{"compound": "NbTl2KO4", "space_group": "Pmn2_1, no. 31", "method": "HSE", "theoretical least direct gap [eV]": 2.99, "theoretical band gap with spin-orbit coupling [eV]": 2.85, "theoretical least direct gap with spin-orbit coupling [eV]": 2.94}
{"compound": "Ga9Zr2Y", "space_group": "P4/mmm, no. 123", "method": "r²SCAN", "elastic constant (C11) [GPa]": 148, "elastic constant (C12) [GPa]": 66.7, "elastic constant (C13) [GPa]": 66.2, "elastic constant (C33) [GPa]": 145, "elastic constant (C44) [GPa]": 39.2, "elastic constant (C66) [GPa]": 38.7}
{"compound": "Ti2Ni2Ga", "space_group": "Immm", "method": "r²SCAN", "reflectance (450 nm) [%]": 52, "reflectance (550 nm) [%]": 52, "reflectance (633 nm) [%]": 54, "reflectance (650 nm) [%]": 55}
{"compound": "Mn3Fe4Pd", "space_group": "Fmmm", "method": "r²SCAN", "largest atomic moment [μB]": 3.68, "magnetisation [T]": 2.47, "size of the spin polarisation at Fermi level [%]": 52, "lead of parallel spins over the best other order [meV per magnetic atom]": 7}
{"compound": "AgRuLa2C", "space_group": "P4/mmm, no. 123", "system": "99Ru Mössbauer spectrum", "method": "r²SCAN", "isomer shift against Ru metal (Ru) [mm/s]": 0.04, "quadrupole coupling (Ru) [mm/s]": -2.27, "field gradient Vzz (Ru) [×10²¹ V/m²]": -29.3, "field gradient's asymmetry (Ru)": 0.00}
{"compound": "LuZrF6", "space_group": "Fm-3m", "method": "SevenNet-0 (machine-learned potential)", "remark": "without LO-TO splitting", "highest zone-center phonon [cm-1]": 499}
{"compound": "Ce2NiBi4", "space_group": "P-4m2", "method": "r2SCAN+rVV10", "formation energy [eV/atom]": -0.7}
{"compound": "TiAg2S3", "space_group": "Cmc2_1, no. 36", "system": "using the Ag2GeS3 cell parameters", "method": "HSE", "theoretical band gap [eV]": 1.5}